First-principles data

formula, space group, case, theory, remark, net magnetization [μB/atom]
AgNi2VS4, P-42m, -1.2% uniaxial strain along [110], HSE06 hybrid DFT, -, 0.25
Sr₃GeN₃, #148, -, r2SCAN meta-GGA, -, 0.00
SrMg2RhGa, P4/mmm, -, r2SCAN meta-GGA, -, 0.07
KPuO3, Pm-3m, -, r2SCAN+U, -, 0.00
Y₃S₂, #166, -, r2SCAN meta-GGA, -, 0.23
Ga₂CuPt₂MnTi₂, #115, -, r2SCAN meta-GGA, -, 0.00
In₂Cu₂Pd₃Ni, #12, -, r2SCAN meta-GGA, -, 0.00
GaCu₄Fe₃, #123, -, optB86b-vdW+SOC, -, 0.88
Al₄CuMn₃, #47, "(001) biaxial strain, ε = +2.4%", r2SCAN+SOC, -, 1.10
SnIn₂BaTe₄, #114, -, r2SCAN+rVV10, -, 0.00
Co₄TiGe₃, #139, "(001) biaxial strain, ε = +2.4%", AM05, -, 0.27
Ta₂TiCN₂, #156, -, mBEEF, -, 0.12
GaCo₂Li₃O₆, #12, -, r2SCAN+U, -, 0.00
Si₁₅C₁₆P, #6, -, r2SCANh, -, 0.00
SnMnCl₆, #149, fixed MgSnCl₆ cell, WC, -, 0.62
Ti5Au, Cmmm, -, r2SCAN meta-GGA, -, 0.00
LiPtSb, P63/mmc, -, r2SCAN meta-GGA, -, 0.00
lithium cyanide (LiCN), #62, -, r2SCANh, -, 0.00
manganese metasilicate clinopyroxene, -, -, BLYP, in its own antiferromagnetic order, 0.00
Ca2HfRuO6, P21/c, -, r2SCAN meta-GGA, -, 0.20
SnHgHf₂B₃, #164, -, r2SCAN meta-GGA, -, 0.00
MnPt2Pd8, C2/m, spins alternating (001) planes, r2SCAN meta-GGA, -, 0.00
VPt₃Se₂Te₆, #156, -, DFT-LDA, -, 0.00
V₂CrTl₂Se₆, #12, -, r2SCAN meta-GGA, -, 0.55